Computed values

Formula & Symmetry & Method & Result \\
\hline
C11H10O4 & P-1 & r²SCAN+rVV10 & C 2p orbital occupancy per atom 2.6; barycentre of the filled part of the C 2p band referenced to the valence band edge E$_{v}$ -5.55 eV; H 1s orbital occupancy per atom 0.6; barycentre of the filled part of the H 1s band referenced to the valence band edge E$_{v}$ -6.20 eV; O 2p orbital occupancy per atom 4.4; barycentre of the filled part of the O 2p band referenced to the valence band edge E$_{v}$ -5.26 eV \\
C$_{2}$P$_{4}$O$_{4}$S$_{4}$F$_{4}$ & #13 & r²SCAN+rVV10 & C 2p orbital occupancy per atom 2.1; barycentre of the filled part of the C 2p band referenced to the valence band edge E$_{v}$ -7.35 eV; P 3p orbital occupancy per atom 1.7; barycentre of the filled part of the P 3p band referenced to the valence band edge E$_{v}$ -6.30 eV; O 2p orbital occupancy per atom 4.7; barycentre of the filled part of the O 2p band referenced to the valence band edge E$_{v}$ -5.84 eV \\
CaV$_{2}$F$_{12}$ & #2 & r²SCAN+rVV10 & V 3d orbital occupancy per atom 2.6; barycentre of the filled part of the V 3d band referenced to the valence band edge E$_{v}$ -3.35 eV; F 2p orbital occupancy per atom 5.5; barycentre of the filled part of the F 2p band referenced to the valence band edge E$_{v}$ -1.60 eV \\
pirquitasite (silver zinc tin sulfide) & #82 & DFT-r2SCAN & Sn 5p orbital occupancy per atom 1.9; S 3p orbital occupancy per atom 4.9; barycentre of the filled part of the S 3p band referenced to the valence band edge E$_{v}$ -3.07 eV \\
PtCrSbO$_{6}$ & #102 & r²SCAN+U & Pt 5d orbital occupancy per atom 7.6; barycentre of the filled part of the Pt 5d band referenced to the valence band edge E$_{v}$ -4.04 eV; Cr 3d orbital occupancy per atom 4.0; barycentre of the filled part of the Cr 3d band referenced to the valence band edge E$_{v}$ -2.54 eV; Sb 5s orbital occupancy per atom 0.7; barycentre of the filled part of the Sb 5s band referenced to the valence band edge E$_{v}$ -9.19 eV \\
lanthanum titanium oxynitride (LaTiO$_{2}$N) & #74 & DFT-r2SCAN & La 5d orbital occupancy per atom 1.2; barycentre of the filled part of the La 5d band referenced to the valence band edge E$_{v}$ -3.30 eV; La 4f orbital occupancy per atom 0.2; barycentre of the filled part of the La 4f band referenced to the valence band edge E$_{v}$ -2.12 eV; Ti 3d orbital occupancy per atom 2.0; barycentre of the filled part of the Ti 3d band referenced to the valence band edge E$_{v}$ -3.77 eV \\
Cu$_{2}$InCrO$_{4}$ & #164 & r²SCAN+U & Cr 3d orbital occupancy per atom 4.1; barycentre of the filled part of the Cr 3d band referenced to the valence band edge E$_{v}$ -2.96 eV; O 2p orbital occupancy per atom 5.0; barycentre of the filled part of the O 2p band referenced to the valence band edge E$_{v}$ -4.64 eV \\
LiPbRu$_{2}$O$_{8}$ & #12 & DFT-r2SCAN & Pb 6s orbital occupancy per atom 1.8; lead 6s band centre (filled states only, Fermi level at zero) -6.65 eV; Pb 6p orbital occupancy per atom 0.8; lead 6p band centre (filled states only, Fermi level at zero) -4.97 eV; Ru 4d orbital occupancy per atom 5.3; ruthenium 4d band centre (filled states only, Fermi level at zero) -6.32 eV \\